First-principles data

1. Cu11V6O26 (P-1): r²SCAN energy of formation -1.62 eV per atom
2. MgZr2Pd9 (P4/mmm): r²SCAN energy of formation -0.75 eV per atom
3. CdZn5S4Te2 (Cm): PBEsol energy of formation -0.60 eV per atom
4. AuAsSe (Cm): r2SCAN+D3(BJ) energy of formation 0.02 eV per atom
5. K3Na2I3Br2 (I4/mmm): r2SCAN+rVV10 energy of formation -1.66 eV per atom
6. GdTe$_{2}$ (P4/nmm): r2SCAN+rVV10 energy of formation -1.40 eV per atom
7. Ba$_{2}$PdS (Fd-3m): LDA (remark: doubtful: it includes the strain energy of another functional's geometry) energy of formation -1.30 eV per atom
8. CaAsH (P2$_{1}$/m): rSCAN energy of formation -0.83 eV per atom
9. La$_{6}$Co$_{2}$Sn (C2/m): r²SCAN energy of formation -0.22 eV per atom
10. CeZn$_{3}$ (Cmcm): r²SCAN energy of formation -0.33 eV per atom
11. Zr$_{2}$HfCu$_{3}$ (P4/mmm): r²SCAN (remark: doubtful: the cells may be in different spin or electronic states, so their differences needn't come from the stated change) energy of formation -0.10 eV per atom
12. K$_{3}$NdP$_{2}$S$_{8}$ (P2$_{1}$/c): r2SCAN+rVV10 energy of formation -1.26 eV per atom
13. IrCu$_{5}$ (C2/m): r²SCAN energy of formation 0.05 eV per atom
14. YVSeS$_{3}$ (P-1): r2SCAN+rVV10 energy of formation -1.40 eV per atom
15. Sr$_{8}$NiIn$_{2}$ (C2/m): r²SCAN energy of formation -0.16 eV per atom
16. BaYCuO$_{3}$ (Pnma): r2SCAN+rVV10 energy of formation -2.68 eV per atom
17. HfZrNi$_{2}$ (Pmc2$_{1}$): r²SCAN energy of formation -0.46 eV per atom
18. Na$_{2}$Al$_{2}$TeS$_{3}$ (C2): r2SCAN+rVV10 energy of formation -1.25 eV per atom
19. LiYVWO6 (P21): r2SCAN+U energy of formation -2.76 eV per atom
20. AuIrS$_{2}$ (R-3m): TPSS (remark: doubtful: it includes the strain energy of another functional's geometry) energy of formation -0.20 eV per atom
21. Y$_{6}$ScInN$_{8}$ (P2/m): HSE06 energy of formation -1.64 eV per atom
22. Li$_{2}$ScBr$_{5}$ (Cm): r2SCAN+rVV10 energy of formation -1.73 eV per atom
23. Ca4LaYSe6 (C2/m): r2SCAN+SOC (remark: doubtful: it includes the strain energy of another functional's geometry) energy of formation -2.24 eV per atom
24. CaCoNi2Ga4 (R-3m): r²SCAN energy of formation -0.38 eV per atom